Computed values

compound, space group, method, remark, net moment [μB per formula unit]
rhombohedral RbAg4As2, R-3m, r2SCAN, -, 0.00
K2Mg2Si2O7, P-31m, r2SCAN, -, 0.00
tetragonal Ca2FeNbO6, P4/mmm, LDA, doubtful; another spin order may be lower, 2.31
Li3NbO4, I-43m, r2SCAN, -, 0.00
tetragonal Ca6VS7O, I4mm, r2SCAN, another spin order may be lower, 1.00
orthorhombic Yb2In, Pnma, r2SCAN, -, 0.00
hexagonal BaS, P6_3/mmc, HSEsol, -, 0.00
orthorhombic Ta6IrGa3, Amm2, r2SCAN, -, 0.00
tetragonal Co3CuAl2, P4mm, AM05, another spin order may be lower, 2.43
tetragonal Ba2PtIrN2, P4/mmm, r2SCAN, -, 0.00
orthorhombic Gd4ON3, Cmmm, r2SCAN, -, 0.00
tetragonal TaNi4Al3, P4/mmm, r2SCAN+rVV10, -, 0.00